Simulation summary

DFT-HSE06 run on KCuC2 (No. 123) finished: lowest optical phonon at the zone centre (negative if imaginary) = 65.75 cm⁻¹
PET-MAD-S 1.6 (machine-learned potential) run on Cd3ZnS2Te2 (No. 25) finished: lowest optical phonon at the zone centre (negative if imaginary) = 30.67 cm⁻¹
DFT-HSE06 run on NbRuIrCo (No. 47) finished: lowest optical phonon at the zone centre (negative if imaginary) = 150.7 cm⁻¹
rVV10 run on Pb2NiF6 (No. 147), in the Sn2NiF6 lattice finished: lowest optical phonon at the zone centre (negative if imaginary) = 59.90 cm⁻¹